Simulation summary

orthorhombic copper germanate by r2SCAN+rVV10 -> E above hull 61 meV atom⁻¹, atomization energy per atom 4.75 eV/atom, volumetric mass density 5.23 g/cm3 [expt.: density = 5.11 g/cm³]
Gd2HfO5 (Cmcm) by r2SCAN -> E above hull 55 meV atom⁻¹, atomization energy per atom 7.30 eV/atom, volumetric mass density 7.42 g/cm3, ΔE_f with SOC -3.725 eV/atom
Rb₂TeOF₄ (Cmcm, no. 63) by r2SCAN -> E above hull 0.0 meV atom⁻¹, atomization energy per atom 3.72 eV/atom, volumetric mass density 4.22 g/cm3, ΔE_f with SOC -2.443 eV/atom
Sr₂Cu(PO₄)₂ (C2/m, no. 12) by r2SCAN+U -> E above hull 0.0 meV atom⁻¹, volumetric mass density 3.85 g/cm3
Sm₆TcO₁₂ (R3̄, no. 148) by r2SCAN (remark: 4f levels left out) -> E above hull 6 meV atom⁻¹, volumetric mass density 7.21 g/cm3, net non-4f magnetic moment 1 μB per formula unit
RbPbGaTe₃ (Cmcm, no. 63) by r2SCAN+rVV10 -> E above hull 33 meV atom⁻¹, atomization energy per atom 3.11 eV/atom, volumetric mass density 5.72 g/cm3, ΔE_f with SOC -0.659 eV/atom
Na₂PdS₂ (Cmc2₁, no. 36) by r2SCAN -> E above hull 0.0 meV atom⁻¹, atomization energy per atom 3.43 eV/atom, volumetric mass density 3.61 g/cm3
KHSiO₃ (Cmce, no. 64) by r2SCAN -> E above hull 0.0 meV atom⁻¹, atomization energy per atom 5.07 eV/atom, volumetric mass density 2.48 g/cm3